Simulation summary

| Formula | Space group | System | Method | Remark | Result |
|---|---|---|---|---|---|
| YPuNBr3 | C2/m | - | r2SCAN+rVV10 shifted to the HSE06 gap | - | calculated energy difference ΔE (absorption onset minus band gap) 0.32 eV; direct absorption onset at α = 10 μm⁻¹ 3.57 eV; direct contribution to the absorption coefficient at 589 nm 0.00 per μm; ideal solar cell efficiency η (thickness L = 0.5 μm, direct absorption) 11.7 % |
| La4Zr3O12 | P-1 | mobile electrons | r2SCAN+SOC | - | Seebeck coefficient S at T = 600 K and doping concentration 1e+18 cm⁻³ -689 uV/K; Seebeck coefficient S at T = 600 K and doping concentration 1e+19 cm⁻³ -490 uV/K; Seebeck coefficient S at T = 600 K and doping concentration 1e+20 cm⁻³ -293 uV/K; Seebeck coefficient S at T = 600 K and doping concentration 1e+21 cm⁻³ -103 uV/K |
| CaAg2TeSe4 | Imma | (110) surface, 8.5 Å film | r2SCAN meta-GGA | - | conduction band minimum below the vacuum level 4.67 eV |
| cubic Y2O3 | - | Al_Y-Zr_Y pair | PBE0 | - | (2+/+) defect level above the top of the valence band 1.05 eV; (+/0) defect level above the top of the valence band 5.42 eV; (0/−) defect level above the top of the valence band 5.71 eV |
| R-3m Sb(0001) on Fm-3m PbS(111) | - | - | r2SCAN+rVV10 | - | minimum distance across the interface d_min 3.44 Å; interfacial dipole shift 0.34 eV |
| ordered CaAu2In0.5Al1.5 | P-4m2 | - | r2SCAN meta-GGA | - | dip position in the reflection spectrum 600 nm; reflectance R(λ_dip) 66 % |
| Cs2LiCuF6 | P-3m1 | - | r2SCAN meta-GGA | - | total magnetic moment per atom 0.20 μ_B/atom |
| C15H16ClN3O4 | P-1 | - | r2SCAN+rVV10 | - | N 2p orbital occupancy per atom 3.3; barycentre of the filled part of the N 2p band referenced to the valence band edge E_v -6.43 eV; Cl 3p orbital occupancy per atom 1.4; barycentre of the filled part of the Cl 3p band referenced to the valence band edge E_v -8.65 eV |
| Y8AuGe3Te4 | R-3m | - | r2SCAN+rVV10 | - | worst-axis ρ_0λ 46.3 ×10⁻¹⁶ Ω m² |
| Sr2MgI6 | C2/m | - | r2SCAN+rVV10 | - | cell volume per atom 41.9 Å^3/atom |
| GdIn3(111) | Pm-3m | top layer GdIn3, then GdIn3 | r2SCAN meta-GGA | - | surface energy γ 0.78 J/m² |
| ScInS3 | Cmc21 | electrons | HSE06+SOC | - | Seebeck coefficient S at T = 900 K and doping concentration 1e+18 cm⁻³ -749 uV/K; Seebeck coefficient S at T = 900 K and doping concentration 1e+19 cm⁻³ -551 uV/K; Seebeck coefficient S at T = 900 K and doping concentration 1e+20 cm⁻³ -354 uV/K; Seebeck coefficient S at T = 900 K and doping concentration 1e+21 cm⁻³ -162 uV/K |
| CaEu2TeO6 | R-3 | - | r2SCAN meta-GGA | - | m_e* 0.58 m_0 |
| ordered K0.5Na0.5AgSe | P-3m1 | - | HSE06 hybrid DFT | - | ΔE_f -0.76 eV/atom |
| 6H-Ba3CeRu2O9 | - | - | r2SCAN meta-GGA | - | minimum ruthenium–oxygen bond distance d_min 1.97 Å; minimum cerium–oxygen bond distance d_min 2.22 Å; minimum barium–oxygen bond distance d_min 2.84 Å |
| TlEuBr3 | Cmcm | - | r2SCAN+rVV10 shifted to the HSE06 gap | - | n (E ∥ a, λ = 589 nm) 2.02; b-axis refractive index at 589 nm 1.96; c-axis refractive index at 589 nm 1.96 |
| Y2NiZnSi2 | Pmm2 | - | DFT (PBEsol) | - | softest optical mode frequency at q = 0 (negative if unstable) 110.2 cm-1 |
| MgVO3 | Cmcm | - | r2SCAN+U | - | mean-field critical temperature 42 K; paramagnetic Curie–Weiss temperature 39 K; width of the magnon spectrum 44 meV; maximum magnon velocity 1.6 km s⁻¹ |
| LaFeSi3 | I4mm | - | mBEEF | - | ΔE_f -0.43 eV/atom |
| LaTaO3(TeO3) | P-1 | - | r2SCAN meta-GGA | - | m* of holes at 7° from the normal to (001) 3.5 m_0; effective mass of holes in a direction inclined at 20° to [1−10] 29 m_0 |
| KIrCl6 | F-43m | - | r2SCAN+rVV10 | - | modulus of rigidity 5.6 GPa; Young's modulus 15.1 GPa; Poisson's ratio (μ) 0.35; mass density 3.40 g/cm^3; B 17.1 GPa; universal anisotropy 2.1 |
| Sn5C | Fmmm | - | r2SCAN meta-GGA | - | ΔE_f 0.72 eV/atom |
| In3O2 | P-3m1 | - | r2SCAN meta-GGA | - | mass density 6.85 g/cm^3; formation energy with respect to competing phases 50 meV per atom; atomization energy per atom 3.76 eV/atom; density of states at the Fermi level 0.15 per eV per atom |
| ordered Mg0.25Cd0.75S0.5Se0.5 | R3m | +3% equibiaxial strain in (0001) | PET-MAD-S 1.6 (machine-learned potential) | - | strain-induced change in total energy 14.10 meV per atom; average in-plane normal stress (+ tensile, − compressive) 3.480 GPa |
| SrMg3Cu8 | P3m1 | - | mBEEF | - | density of states within about 0.4 eV of the Fermi energy 0.335 states/eV per atom |
| LaAuSn | P6_3mc | - | r2SCAN meta-GGA | - | ΔE_f -0.96 eV/atom |
| ordered Cs0.5Na0.5GaH4 | R-3 | - | r2SCAN meta-GGA | - | u_rms of Cs along c at 298 K 0.206 Å; r.m.s. amplitude of thermal vibration of Cs transverse to the c-axis at T = 298 K 0.183 Å; u_rms of Na along c at 298 K 0.194 Å; r.m.s. amplitude of thermal vibration of Na transverse to the c-axis at T = 298 K 0.208 Å; u_rms of Ga along c at 298 K 0.192 Å; r.m.s. amplitude of thermal vibration of Ga transverse to the c-axis at T = 298 K 0.182 Å |
| IrPtCo6Si4 | Pm | +1% equibiaxial strain in (001) | mBEEF | - | total magnetic moment per atom 0.36 μ_B/atom |
| Y6Mg23S | Fm-3m | - | r2SCAN meta-GGA | - | Y 4d orbital occupancy per atom 2.6; barycentre of the filled part of the Y 4d band referenced to the Fermi energy -1.36 eV; S 3p orbital occupancy per atom 4.7; barycentre of the filled part of the S 3p band referenced to the Fermi energy -5.08 eV |
| BaScB12 | Fm-3m | - | r2SCAN meta-GGA | - | reflectance (λ = 450 nm) 30 %; reflectance (λ = 550 nm) 33 %; reflectance (λ = 633 nm) 32 %; reflectance (λ = 650 nm) 31 % |
| Na2YAgI5Br | P1 | - | PET-OMat-S (machine-learned potential) | without LO-TO splitting | maximum zone-center phonon frequency (no LO-TO splitting) 182 cm-1 |
| Mg7Ni2In2 | Immm | - | r2SCAN meta-GGA | - | minimum magnesium–nickel bond distance d_min 2.66 Å; minimum nickel–indium bond distance d_min 2.75 Å; minimum Mg–Mg interatomic distance 2.78 Å |